Simulation summary

Q: What does r2SCAN give for AlGa (space group No. 139)?
A: The cell volume (8 atoms) is 137.2 Å³.

Task: estimate the r2SCAN result for ordered Rb$_{0.5}$K$_{0.5}$MgSb (space group P4mm, #99).
Answer: cell volume 199.0 Å³ and number of atoms in the cell 6

Task: estimate the SevenNet-0 (machine-learned potential) result for Ti$_2$TaHfO$_8$ (space group No. 12).
Answer: cell volume 278.6 Å³ and number of formula units Z 2

Task: estimate the LDA result for YAuZnAl2 (space group I4mm).
Answer: cell volume 181.1 Å³ and number of atoms in the cell 10

Task: estimate the HSE06 result for Mg$_4$ZnSTeSe$_3$ (space group P1, #1).
Answer: cell volume 260.9 Å³, number of formula units Z 1 and volume per atom 26.09 Å³

Q: What does PET-OMAD-S (machine-learned potential) give for Zn$_3$Be$_2$Se$_2$Te$_3$ (space group No. 160)?
A: The cell volume (hexagonal axes, 30 atoms) is 702.8 Å³ and the volume per atom is 23.43 Å³.

Q: What does r2SCAN give for AlLiS$_2$ (space group No. 33)?
A: The cell volume is 317.4 Å³ and the number of formula units Z is 4.

Task: estimate the PET-OMat-S (machine-learned potential) result for Fe$_4$MnB$_2$Si (space group No. 140).
Answer: cell volume 311.6 Å³ and number of formula units Z 4

Q: What does HSE06 give for Mn$_3$FeB$_2$ (space group No. 42)?
A: The cell volume is 200.1 Å³, the number of atoms in the cell is 24 and the volume per atom is 8.339 Å³.

Task: estimate the MACE-MPA-0 (machine-learned potential) result for IrW (space group No. 221).
Answer: cell volume (Z = 1) 31.11 Å³

Task: estimate the HISS+SOC result for Co2NbSi2 (space group I4/mmm).
Answer: cell volume (Z = 2) 121.9 Å³

Task: estimate the PBEsol result for InAl2Sb3 (space group I-4m2).
Answer: cell volume (Z = 2) 371.9 Å³

Q: What does revTPSS give for face-centered cubic Y?
A: The cell volume is 126.9 Å³ and the number of atoms in the cell is 4.

Q: What does PET-OMat-S (machine-learned potential) give for ZrHf$_3$C$_2$N$_2$ (space group No. 12)?
A: The cell volume is 195.9 Å³, the number of formula units Z is 2 and the volume per atom is 12.25 Å³.

Q: What does PBE give for Cs$_6$OBr$_4$ (space group No. 167)?
A: The cell volume (hexagonal axes, Z = 6) is 3012 Å³.

Q: What does r2SCAN give for PdRh$_3$Na$_2$B$_4$ (space group No. 5)?
A: The cell volume is 281.8 Å³ and the number of atoms in the cell is 20.

Q: What does r2SCAN give for beta-Al$_3$Dy (space group No. 166)?
A: The cell volume (hexagonal axes) is 1143 Å³ and the number of atoms in the cell is 60.

Q: What does r2SCAN give for TiO2 (space group Cmmm)?
A: The cell volume (Z = 10) is 336.6 Å³.

Task: estimate the PBEsol result for SnFBr (space group No. 129).
Answer: cell volume (6 atoms) 125.1 Å³ and volume per atom 20.86 Å³

Q: What does MACE-MPA-0 (machine-learned potential) give for AgYO$_2$ (space group No. 10)?
A: The cell volume is 129.3 Å³ and the number of atoms in the cell is 8.

Q: What does r2SCAN give for elpasolite GaNaRb$_2$F$_6$?
A: The cell volume (Z = 4) is 588.0 Å³.

Task: estimate the r2SCAN+rVV10 result for α-quartz SiO$_2$.
Answer: cell volume (9 atoms) 110.3 Å³

Task: estimate the SevenNet-0 (machine-learned potential) result for CsBrF$_6$ (space group No. 166).
Answer: cell volume (hexagonal axes, Z = 3) 517.9 Å³ and volume per atom 21.58 Å³

Task: estimate the revPBE result for RbClO$_3$ (space group No. 160) (remark: it relaxed far from the starting structure).
Answer: cell volume (hexagonal axes) 348.9 Å³, number of formula units Z 3 and volume per atom 23.26 Å³